Q: What does r2SCAN+rVV10 with HSE06 band edges give for MgAl2S4/PtTeSe bilayer (remark: this method failed a lab check: barrier for holes)?
A: The valence band discontinuity ΔE_v (positive if higher in PtTeSe) is 0.347 eV.

Task: estimate the DFT-HSE06 result for Ca2Fe2O5 in Pnma.
Answer: calculated band gap E_g 3.26 eV